DFT results

Crystal; Symmetry; System; measured; Functional; Linear specific heat coefficient γ [mJ/(mol K²)]
AlIn4Ti5; P4/mmm; (1 0 1) facet, 5.8 Å film; -; PBEsol+DMFT; 86.61
InCuNiTi; F-43m; -; -; PBEsol+DMFT; 5.744
FeSnPb; Ima2; -; -; PBEsol+DMFT; 66.18
Ti3InB; Pm-3m; -; -; PBEsol+DMFT; 10.300
SnCo2Ni5; I4/mmm; at 5 GPa; -; PBEsol+DMFT; 123.60
Sn2VSSe5; P3m1; -; -; PBEsol+DMFT; 46.332
cubic barium ruthenium trioxide (BaRuO3); -; -; -; PBEsol+DMFT; 37.345
B2 GaRh; Pm-3m; (1 1 0) facet, 6.4 Å film; -; PBEsol+DMFT; 2.446
Mo3TaSe6Te2; Cm; -; -; PBEsol+DMFT; 13.44
PtCo2; Cmcm; -2.4% uniaxial strain along [100]; -; PBEsol+DMFT; 50.82
Al4NiSc2Ge2; I4/mmm; -; -; PBEsol+DMFT; 7.398
Fe4Sr2GeP3; Amm2; -; -; PBEsol+DMFT; 17.45
FeZr3N; Cmcm; -; -; PBEsol+DMFT; 9.790
CuNi2Y3; P4/mmm; -; -; PBEsol+DMFT; 10.788
Nb5Te4; I4/m; (1 0 1) facet, 3.4 Å film; -; PBEsol+DMFT; 18.198
Ti2Ta3CN4; P3m1; -; -; PBEsol+DMFT; 21.19
CoRh2Sr2; Immm; -; -; PBEsol+DMFT; 103.30
Mn3Si4; I4/mmm; -; -; PBEsol+DMFT; 12.719
L21 AlNi2Ta; -; +0.5% biaxial strain in the (001) plane; unstrained AlNi2Ta (Heusler, Fm-3m): Sommerfeld coefficient = 10.008 mJ/(mol K²); PBEsol+DMFT; 5.532
Zr3TiN2; Amm2; -; -; PBEsol+DMFT; 8.202
AlTi2SiGe; Imm2; -; -; PBEsol+DMFT; 7.145
PdTeI2; P2_1/m; -; -; PBEsol+DMFT; 0.620
V3Ta3Si2Ge; P-6; -; -; PBEsol+DMFT; 45.369
Al3Co3TiTa; Pmm2; -; -; PBEsol+DMFT; 15.744
Cu2Rh; P-62m; -; -; PBEsol+DMFT; 9.126
Mo2TaS4; C2/m; on the lattice of VMo2S4; -; PBEsol+DMFT; 8.813
SnNiCu2; P4/mmm; -; -; PBEsol+DMFT; 4.484
CoFeHf2; P4/mmm; -; -; PBEsol+DMFT; 13.736
Sr3Rh7Cu2; R-3m; -; -; PBEsol+DMFT; 37.13
Pd3In; Pm-3m; -; -; PBEsol+DMFT; 4.728
CoIrSr2Si2; P-4m2; -; -; PBEsol+DMFT; 7.116
V2B; I4/mcm; at 20 GPa; -; PBEsol+DMFT; 4.818